DFT results

crystal	space group	case	theory	result
Hf3Ti3CoSb2	P-62m	on the lattice of Hf3Zr3CoSb2	PBEsol+DMFT	Sommerfeld coefficient 22.077 mJ/(mol K²)
monoclinic AgNi₃	C2/m, #12	-	PBEsol+DMFT	Sommerfeld coefficient 103.92 mJ/(mol K²)
ZrFeNi4	F-43m	-	r2SCAN meta-GGA	hull distance 65 meV atom⁻¹; cohesion energy 5.09 eV per atom; density of states at the Fermi level 0.47 per eV per atom; bare electronic specific heat coefficient γ 6.66 mJ/(mol K²); theoretical density 8.42 g/cm3
LaAu4ZnAl2	R-3m	-	r2SCAN meta-GGA	hull distance 78 meV atom⁻¹; cohesion energy 3.85 eV per atom; density of states at the Fermi level 0.36 per eV per atom; bare electronic specific heat coefficient γ 6.80 mJ/(mol K²); theoretical density 11.26 g/cm3; DFT+SOC formation energy -0.580 eV per atom
orthorhombic BaHfSe₃	C222₁, #20	-	r2SCAN+rVV10	hull distance 61 meV atom⁻¹; cohesion energy 5.29 eV per atom; density of states at the Fermi level 0.015 per eV per atom; bare electronic specific heat coefficient γ 0.15 mJ/(mol K²); theoretical density 6.56 g/cm3; DFT+SOC formation energy -1.881 eV per atom
orthorhombic Fe₂O₆SrY	Pmn2₁, #31	-	r2SCAN+U	hull distance 36 meV atom⁻¹; density of states at the Fermi level 0.21 per eV per atom; bare electronic specific heat coefficient γ 4.9 mJ/(mol K²); theoretical density 5.59 g/cm3
ZrVTe4	P2/m	-	PBEsol+DMFT	Sommerfeld coefficient 37.716 mJ/(mol K²)
orthorhombic Al₃Rh	Cmcm, #63	-	DFT (PBEsol)	frequency of the lowest Γ-point optical mode (negative values denote imaginary frequencies) 126.3 cm-1; direction-averaged CLTE at 300 K 12.84 ppm/K; Grüneisen constant γ at 300 K 2.043; heat capacity C_p at 300 K 92.48 J/(mol K); entropy at 298.15 K 105.44 J/(mol K)